First-principles data

When K$_{2}$AgCrCl$_{6}$ (space group P$\bar{3}$m1, #164) is calculated with PBEsol+DMFT at 600 K, paramagnetic, the largest instantaneous local magnetic moment along one axis from DMFT is 3.20 μ_B and the largest long-lived local moment along one axis in paramagnetic DMFT is 3.0 μ_B.
We ran PBEsol+DMFT at 600 K, paramagnetic on MnSe$_{2}$O$_{5}$ (space group C2/c, #15) and found that its largest instantaneous local magnetic moment along one axis from DMFT is 4.87 μ_B, its largest long-lived local moment along one axis in paramagnetic DMFT is 4.9 μ_B and its paramagnetic DFT+DMFT gap is 3.3 eV.
We ran PBEsol+DMFT at 600 K, paramagnetic on CaFe$_{3}$O$_{5}$ (space group Cmcm, #63) and found that its largest instantaneous local magnetic moment along one axis from DMFT is 4.76 μ_B, its largest long-lived local moment along one axis in paramagnetic DMFT is 4.7 μ_B and its paramagnetic DFT+DMFT gap is 3.8 eV.
When PbMnO(BO$_{3}$) (space group Pnma, #62) is calculated with PBEsol+DMFT at 600 K, paramagnetic, the largest instantaneous local magnetic moment along one axis from DMFT is 3.98 μ_B, the largest long-lived local moment along one axis in paramagnetic DMFT is 3.9 μ_B and the paramagnetic DFT+DMFT gap is 2.1 eV.